Calculated properties

formula  symmetry  system  theory  remark  result  measured
In3AlSbP3  Pmm2, orthorhombic  -  DFT-HSE06  -  volume 26.4 Å³ per atom  -
MgCrVS4  Imma, orthorhombic  -  r2SCAN shifted to the HSE06 gap  -  refractive index at long wavelengths 2.69; electronic permittivity 7.23; refractive index at 589 nm 2.73; birefringence at long wavelengths 0.315; birefringence at 589 nm 0.328; onset of direct absorption at 1 per μm 1.74 eV  -
cubic Au(111)/rhombohedral NaNO3(0001) interface  -  -  r2SCAN+rVV10 with HSE06 band edges  this method failed a lab check: a barrier's change between two metals on one substrate  electron barrier 1.43 eV; hole barrier 3.70 eV  -
brookite TiO2  Pbca  -0.75% uniaxial strain along [100]  vdW-DF-cx  -  calculated band gap 2.25 eV  unstrained TiO2 (brookite, Pbca): band gap 3.0 eV